With SCAN, we obtain for trigonal W4V2CN5 (P3m1, no. 156) (remark: doubtful: it includes the strain energy of another functional's geometry) an E_form of -0.40 eV atom⁻¹.

Calculations on La3Pd2Zn2Si4 (Immm) with r2SCAN yield an E_form of -0.81 eV atom⁻¹.

Calculations on monoclinic K2U2VSe6 (C2/m, no. 12) with r2SCAN+rVV10 yield an E_form of -1.47 eV atom⁻¹.

Calculations on K3Bi3NpSe8 (R-3m) with r2SCAN+rVV10 yield an E_form of -1.06 eV atom⁻¹.

With r2SCAN+rVV10, we obtain for orthorhombic CuScSnS3 (Cmc21, no. 36) an E_form of -1.15 eV atom⁻¹.

With r2SCAN, we obtain for tetragonal Al10Si21As9 (P-4m2, no. 115) an E_form of -0.25 eV atom⁻¹.

With RPA@r2SCAN, we obtain for orthorhombic V5Pb (Cmmm, no. 65) (remark: doubtful: it includes the strain energy of another functional's geometry) an E_form of 0.11 eV atom⁻¹.

With r2SCAN, we obtain for monoclinic AcRe2O8Br (C2/m, no. 12) an E_form of -2.18 eV atom⁻¹.

Calculations on orthorhombic SrCa2SnH2 (Cmcm, no. 63) with r2SCAN yield an E_form of -0.72 eV atom⁻¹.

With HSE06, we obtain for tetragonal KCuZnTe2 (I-4m2, no. 119) an E_form of -0.69 eV atom⁻¹.

Calculations on tetragonal RbSn2Br5 (I4/mcm, no. 140) with LDA yield an E_form of -1.04 eV atom⁻¹.

Calculations on rhombohedral In2Ga2PSb3 (R-3m, no. 166) with r2SCAN+SOC (remark: doubtful: it includes the strain energy of another functional's geometry) yield an E_form of -0.01 eV atom⁻¹.

With r2SCAN, we obtain for triclinic Ba3As5PN8O6 (P1, no. 1) an E_form of -1.10 eV atom⁻¹.

With r2SCAN, we obtain for hexagonal Hf3RhPd2Al3 (P-62m, no. 189) an E_form of -0.80 eV atom⁻¹.

With PBEsol, we obtain for tetragonal Ti5Ru (P4/mmm, no. 123) an E_form of -0.22 eV atom⁻¹.

Calculations on rhombohedral NiSc7I12 (R-3, no. 148) with r2SCAN+rVV10 yield an E_form of -1.27 eV atom⁻¹.